## cubic Ni2Pd3 in No. 213, j: 0.0, double counting: fixed, bands: pbesol, kelvin: 600
PBEsol+DMFT at 600 K with J = 0 eV and a fixed double counting results
magnetic-ion share of the DMFT DOS at the gap edge where that share is smaller (0 if gapless or if a wide band sets the gap): 0.00 %

## trigonal ScNb3Fe8 in No. 156, double counting: fixed, bands: pbesol, kelvin: 600
PBEsol+DMFT at 600 K with a fixed double counting results
magnetic-ion share of the DMFT DOS at the gap edge where that share is smaller (0 if gapless or if a wide band sets the gap): 0.00 %

## cubic Ni7Zn in No. 225, double counting: fixed, kelvin: 600
PBEsol+DMFT at 600 K with a fixed double counting results
magnetic-ion share of the DMFT DOS at the gap edge where that share is smaller (0 if gapless or if a wide band sets the gap): 0.00 %

## cubic Fe4CoNi3 in No. 229, double counting: fixed, bands: r2scan, kelvin: 600
r2SCAN+DMFT at 600 K with a fixed double counting results
magnetic-ion share of the DMFT DOS at the gap edge where that share is smaller (0 if gapless or if a wide band sets the gap): 0.00 %
average long-lived magnetic moment of the Fe atoms from DMFT: 2.40 μB

## tetragonal Sc2TiPd4SbTe3 in No. 111, double counting: fixed, bands: pbesol, kelvin: 600
PBEsol+DMFT at 600 K with a fixed double counting results
magnetic-ion share of the DMFT DOS at the gap edge where that share is smaller (0 if gapless or if a wide band sets the gap): 0.00 %

## hexagonal HfFeP in No. 189, double counting: fixed, bands: r2scan, kelvin: 600
r2SCAN+DMFT at 600 K with a fixed double counting results
magnetic-ion share of the DMFT DOS at the gap edge where that share is smaller (0 if gapless or if a wide band sets the gap): 0.00 %

## orthorhombic Ti2VO4 in No. 43, u: 7.0, double counting: following, bands: r2scan, kelvin: 600
r2SCAN+DMFT at 600 K with U = 7 eV results
magnetic-ion share of the DMFT DOS at the gap edge where that share is smaller (0 if gapless or if a wide band sets the gap): 0.00 %

## D022 VPd3, double counting: fixed, kelvin: 600
PBEsol+DMFT at 600 K with a fixed double counting results
magnetic-ion share of the DMFT DOS at the gap edge where that share is smaller (0 if gapless or if a wide band sets the gap): 0.00 %

## TlCuFe2Se2S2 in I-4m2, double counting: fixed, kelvin: 600
r2SCAN+DMFT at 600 K with a fixed double counting results
magnetic-ion share of the DMFT DOS at the gap edge where that share is smaller (0 if gapless or if a wide band sets the gap): 0.00 %

## triclinic Mn4Ga5Al4Si2 in No. 2, double counting: fixed, bands: pbesol, kelvin: 600
PBEsol+DMFT at 600 K with a fixed double counting results
magnetic-ion share of the DMFT DOS at the gap edge where that share is smaller (0 if gapless or if a wide band sets the gap): 0.00 %
average long-lived magnetic moment of the Mn atoms from DMFT: 0.91 μB

## CrB2 in I41/amd, double counting: fixed, bands: r2scan, kelvin: 600
r2SCAN+DMFT at 600 K with a fixed double counting results
magnetic-ion share of the DMFT DOS at the gap edge where that share is smaller (0 if gapless or if a wide band sets the gap): 0.00 %

## tetragonal Sc3Nb2Fe8Zn2 in No. 82, double counting: fixed, bands: r2scan, kelvin: 600
r2SCAN+DMFT at 600 K with a fixed double counting results
magnetic-ion share of the DMFT DOS at the gap edge where that share is smaller (0 if gapless or if a wide band sets the gap): 0.00 %

## tetragonal Ta8Mn7In5 in No. 123, double counting: fixed, bands: pbesol, kelvin: 600
PBEsol+DMFT at 600 K with a fixed double counting results
magnetic-ion share of the DMFT DOS at the gap edge where that share is smaller (0 if gapless or if a wide band sets the gap): 0.00 %

## tetragonal Ni4Zn in No. 87
PBEsol+DMFT at 600 K with a fixed double counting results
magnetic-ion share of the DMFT DOS at the gap edge where that share is smaller (0 if gapless or if a wide band sets the gap): 0.00 %

## trigonal Ni3Pd9B2 in No. 164, double counting: fixed, bands: pbesol, kelvin: 600
PBEsol+DMFT at 600 K with a fixed double counting results
magnetic-ion share of the DMFT DOS at the gap edge where that share is smaller (0 if gapless or if a wide band sets the gap): 0.00 %

## NiRh3 in I4/mmm, double counting: fixed, bands: r2scan, kelvin: 600
r2SCAN+DMFT at 600 K with a fixed double counting results
magnetic-ion share of the DMFT DOS at the gap edge where that share is smaller (0 if gapless or if a wide band sets the gap): 0.00 %

## tetragonal Fe3Co4Ga in No. 123
r2SCAN+DMFT at 600 K with a fixed double counting results
magnetic-ion share of the DMFT DOS at the gap edge where that share is smaller (0 if gapless or if a wide band sets the gap): 0.00 %
average long-lived magnetic moment of the Fe atoms from DMFT: 2.46 μB

## Sr2CuTeO6 in I4/m, double counting: following, kelvin: 600
r2SCAN+DMFT at 600 K results
magnetic-ion share of the DMFT DOS at the gap edge where that share is smaller (0 if gapless or if a wide band sets the gap): 49 %

## orthorhombic SnVO4 in No. 65, double counting: following, kelvin: 600
PBEsol+DMFT at 600 K results
magnetic-ion share of the DMFT DOS at the gap edge where that share is smaller (0 if gapless or if a wide band sets the gap): 85 %

## tetragonal YTa3V2Fe12 in No. 119, double counting: fixed, bands: r2scan, kelvin: 600
r2SCAN+DMFT at 600 K with a fixed double counting results
magnetic-ion share of the DMFT DOS at the gap edge where that share is smaller (0 if gapless or if a wide band sets the gap): 0.00 %

## Mn2FeGe in I-4m2, double counting: fixed, kelvin: 600
r2SCAN+DMFT at 600 K with a fixed double counting results
magnetic-ion share of the DMFT DOS at the gap edge where that share is smaller (0 if gapless or if a wide band sets the gap): 0.00 %

## SrNi2O4 in P21/m, u: 10.5, double counting: following, kelvin: 600
PBEsol+DMFT at 600 K with U = 10.5 eV results
magnetic-ion share of the DMFT DOS at the gap edge where that share is smaller (0 if gapless or if a wide band sets the gap): 0.00 %

## hexagonal FeAl6Ge2 in No. 189
r2SCAN+DMFT at 600 K with a fixed double counting results
magnetic-ion share of the DMFT DOS at the gap edge where that share is smaller (0 if gapless or if a wide band sets the gap): 0.00 %
average long-lived magnetic moment of the Fe atoms from DMFT: 0.14 μB

## trigonal Nb4VN6 in No. 162, double counting: following, bands: r2scan, kelvin: 600
r2SCAN+DMFT at 600 K results
magnetic-ion share of the DMFT DOS at the gap edge where that share is smaller (0 if gapless or if a wide band sets the gap): 0.00 %